Calculations on FeOF (Pmn21) (at 300 K) with r2SCAN+U yield a lattice heat conductivity of 7.4 W/(m K), a lattice thermal conductivity κ_l in the absence of isotopic disorder of 7.5 W/(m K), a phonon thermal conductivity for a grain size of 100 nm of 6.0 W/(m K), a thermal diffusivity due to phonons of 2.5 mm²/s, a volumetric heat capacity at constant volume of 2.99 MJ/(m³ K) and a heat-capacity-weighted anharmonic linewidth (% of frequency) of 2.4.
With r2SCAN+rVV10, we obtain for SmSI (R-3m) (at 300 K) a lattice heat conductivity of 2.2 W/(m K), a lattice thermal conductivity κ_l in the absence of isotopic disorder of 2.2 W/(m K), a phonon thermal conductivity for a grain size of 100 nm of 1.6 W/(m K), a thermal diffusivity due to phonons of 1.8 mm²/s, a volumetric heat capacity at constant volume of 1.20 MJ/(m³ K) and a heat-capacity-weighted anharmonic linewidth (% of frequency) of 1.8.